Computed values

compound & symmetry & system & theory & remark & result \\
\hline
Ca$_{4}$Ta$_{2}$O$_{9}$ & #14 & substitutional lanthanum on the calcium site (LaCa), Wyckoff position 4e (0.29, 0.5, 0.77), at the chemical potential limit most favorable to the defect & r2SCAN with HSE06 band edges & further charges may be stable & defect formation energy at the valence band maximum (q = +1) -4.22 eV; defect formation energy at the valence band maximum (q = 0) 0.68 eV \\
PbUO$_{4}$ & #57 & substitutional thallium on the lead site (TlPb), defect formation energy minimized over growth conditions & r2SCAN with HSE06 band edges & - & defect formation energy at the valence band maximum (q = +1) 0.11 eV; defect formation energy at the valence band maximum (q = 0) 1.28 eV; defect formation energy at the valence band maximum (q = -1) 1.97 eV \\